Computed values

r2SCAN gives Sb2Si2TaTi (space group P4mm) an unscreened free-electron (Drude) plasma energy of 3.14 eV, a minimum unscreened plasma energy over polarizations of 1.99 eV, a lowest bulk plasmon energy of 18.70 eV, an opaque-surface solar absorptance α_sol of 50 %, a VLT (10 nm film) of 17 % and a hyperbolic spectral bandwidth Δ(ħω) of 0.00 eV.
r2SCAN predicts that Ca2AgNiN2 (space group Pmmm) has an unscreened free-electron (Drude) plasma energy of 3.25 eV, a minimum unscreened plasma energy over polarizations of 0.75 eV, a lowest bulk plasmon energy of 10.98 eV, an interband absorption onset energy of 1.10 eV, an opaque-surface solar absorptance α_sol of 63 % and a VLT (10 nm film) of 60 %.
r2SCAN+rVV10 predicts that IrNb3S8 (space group C2/m) has an unscreened free-electron (Drude) plasma energy of 2.55 eV, a minimum unscreened plasma energy over polarizations of 1.08 eV, a lowest bulk plasmon energy of 21.58 eV, an opaque-surface solar absorptance α_sol of 63 %, a VLT (10 nm film) of 49 % and a hyperbolic spectral bandwidth Δ(ħω) of 0.00 eV.
r2SCAN predicts that CaCuSi3Sr (space group Fmmm) has an unscreened free-electron (Drude) plasma energy of 1.99 eV, a minimum unscreened plasma energy over polarizations of 1.48 eV, a lowest bulk plasmon energy of 13.61 eV, an opaque-surface solar absorptance α_sol of 60 %, a VLT (10 nm film) of 31 % and a hyperbolic spectral bandwidth Δ(ħω) of 0.00 eV.